DFT results

Formula & Symmetry & System & Method & Band gap (+) or band overlap (−) of the band structure used, in HSE06 with SOC [eV] \\
\hline
γ-PdCl2 & P21/c & temperature: 300, bands: hse06, doping: 19 & r2SCAN's bands fitted to HSE06's (with spin-orbit coupling) & 2.08 \\